We ran PBEsol on MgSi2 (R-3m, no. 166) and found that its elastic Debye temperature is 500.4 K. We ran r2SCAN on ZrTa6Sn6 (P6/mmm, no. 191) (remark: metallic, and in good metals electrons carry most of the heat) and found that its bulk over shear modulus is 1.47, its longitudinal sound speed is 4.59 km/s, its transverse sound speed is 2.74 km/s, its mean sound speed is 3.03 km/s, its Debye temperature is 329 K and its minimum lattice thermal conductivity is 0.74 W/(m K).